Calculated properties

When TlPbBiCl6 (P-31c) is calculated with hybrid DFT (HSE06), the calculated smallest valence-to-conduction band separation at the same k-point is 3.69 eV, the calculated electronic band gap E_g with SOC included is 2.82 eV and the calculated direct band gap with SOC is 2.82 eV.
We ran DFT (r2SCAN) on Mg2B (#166) and found that its near-Fermi-level density of states (DOS, window half-width ≈ 0.2 eV) is 0.294 states/eV per atom, its Drude plasma energy ħω_p averaged over directions is 5.894 eV, its in-plane Drude plasma frequency is 6.236 eV, its Drude plasma energy ħω_p along the c axis is 5.144 eV, its direction-averaged ρλ is 13.65 10⁻¹⁶ Ω m² and its resistivity–mean free path product in the basal plane is 12.64 10⁻¹⁶ Ω m².
We ran DFT (r2SCAN) on La3Ni2Sn4 (#12) and found that its optical reflectivity R at 450 nm is 45 %, its optical reflectivity R at 550 nm is 47 %, its optical reflectivity R at 633 nm is 48 % and its optical reflectivity R at 650 nm is 48 %.
When Li4Ba3As4 (#71) is calculated with DFT (r2SCAN), the u_rms(As) along a at 298 K is 0.097 Å, the √⟨u_b²⟩ of As at 298 K is 0.101 Å and the u_rms of As along c at 298 K is 0.103 Å.
When C10H6Cl6CoN2 (P-4b2) is calculated with r2SCAN+rVV10 (remark: without LO-TO splitting), the top zone-centre optical mode is 3207 cm⁻¹.
When PbSe(111) (Fm-3m) on a BN(0001) (P63/mmc) substrate is calculated with r2SCAN+rVV10, the interface separation energy is 0.22 J/m2, the d_min (film–substrate) is 3.37 Å and the interfacial dipole is 0.28 eV.
When the Se_W defect in W2MoSe6 (#187) (growth conditions most conducive to defect formation) is calculated with r2SCAN+rVV10 with HSE06 band edges, the defect formation energy at mid-gap is 3.06 eV.
We ran rVV10 on C6H18I2N2Pd (#12) and found that its formation enthalpy is -0.3 eV atom⁻¹.
When a ScRu4Sn3(100) slab (#139) (film thickness 9.0 Å) is calculated with DFT (PBEsol), the γ_surf is 1.7 J/m2.
When Pb2ZrTiO6(100) (I4mm) [perovskite (110)] on a GeTe(110) (Fm-3m) substrate, coincidence cell 2 is calculated with r2SCAN+rVV10, the interface separation energy is 0.938 J/m2, the d_min (film–substrate) is 1.87 Å and the interfacial dipole is -0.454 eV.
When Sc3C (#166) is calculated with DFT (r2SCAN), the mass per unit volume is 3.05 g cm⁻³, the formation energy with respect to competing phases is 78 meV atom⁻¹, the cohesive energy per atom is 5.28 eV atom⁻¹ and the N(E_F) is 0.72 per eV per atom.
We ran hybrid DFT (HSE06) on SrYCuSe3 (#63) and found that its calculated energy gap is 1.9 eV.
When holes in La2BiCuS5 (Pnma) is calculated with r2SCAN with spin–orbit coupling (remark: The undoped crystal's own electrons and holes change the coefficient by 10 μV/K or more up to 10¹⁸ per cm³ at 900 K, and the second set's often at heavier doping and lower temperature too. Those values hang on the gap, and on giving electrons and holes the same relaxation time. r2SCAN usually makes a gap too narrow. HSE06 gives these bands a gap of 1.56 eV), the Seebeck coefficient S at T = 900 K and doping concentration 1e+18 cm⁻³ is 430 μV/K, the Seebeck coefficient S at T = 900 K and doping concentration 1e+19 cm⁻³ is 556 μV/K, the Seebeck coefficient S at T = 900 K and doping concentration 1e+20 cm⁻³ is 364 μV/K and the Seebeck coefficient S at T = 900 K and doping concentration 1e+21 cm⁻³ is 172 μV/K.
When a CdSnAs2(110) (I-42d)/ZnTe(110) (F-43m) junction is calculated with r2SCAN+rVV10 with HSE06 band edges (remark: not checked against measurements), the valence band offset of the film with respect to the substrate is 0.22 eV and the conduction band offset of the film with respect to the substrate is -1.62 eV.
We ran r2SCAN+rVV10 on C19H14N2 (P-1) and found that its elastic constant C45 is 1.3 GPa, its elastic constant C46 is -0.8 GPa and its elastic constant C56 is 2.8 GPa.
We ran DFT (r2SCAN) on the (10-1) surface of CaV4O11 (C2/m) and found that its γ_surf is 0.3 J/m2.
When HgZn7S7Se (#156) is calculated with PET-OMAD-S (machine-learned potential) (remark: without LO-TO splitting), the top zone-centre optical mode is 337 cm⁻¹.
We ran DFT (r2SCAN) on Co4AuGa5 (#123) and found that its formation enthalpy is -0.1 eV atom⁻¹.
We ran DFT (r2SCAN) on Li3SmTb2S6 (#12) and found that its out-of-plane hole effective mass (⊥ ab) is 0.45 m0, its hole mass along the b-axis is 2.3 m0 and its hole effective mass along [100] is 2.3 m0.
When Y2NiPtAl4 (#38) is calculated with DFT (r2SCAN), the L* (CIELAB colour) is 78, the CIELAB red-green coordinate a* is 1, the b* is 2 and the C* is 2.
When Rb2Hg2Te2S (C2/m) is calculated with r2SCAN+rVV10 shifted to the HSE06 gap, the calculated energy difference ΔE (absorption onset minus band gap) is 0.29 eV, the energy at which direct absorption first reaches 10 per micrometre is 1.76 eV, the linear absorption coefficient (direct transitions, 589 nm) is 14 per μm and the maximum theoretical PV efficiency for a 0.5-micrometer-thick absorber (direct absorption only) is 23.8 %.
We ran DFT (r2SCAN) on SrRuO4 (I41/amd) and found that its effective mass of conduction electrons within the a–b plane is 10 m0 and its electron effective mass along [001] is 7.4 m0.
We ran r2SCAN+rVV10 on La4Bi3Sb (#13) and found that its orbital-resolved DOS at E_F for La 5d (eV⁻¹ per La atom) is 0.066, its orbital-resolved DOS at E_F for La 4f (eV⁻¹ per La atom) is 0.018, its orbital-resolved DOS at E_F for Bi 6s (eV⁻¹ per Bi atom) is 0.00, its orbital-resolved DOS at E_F for Bi 6p (eV⁻¹ per Bi atom) is 0.061, its orbital-resolved DOS at E_F for Sb 5s (eV⁻¹ per Sb atom) is 0.00 and its orbital-resolved DOS at E_F for Sb 5p (eV⁻¹ per Sb atom) is 0.050.
We ran DFT (r2SCAN) on Sr2Mg2P3 (#12) and found that its hole mass along the b-axis is 0.30 m0, its hole effective mass at 9° from the normal to the ab plane is 1.3 m0 and its hole mass 9° off the a-axis is 4.9 m0.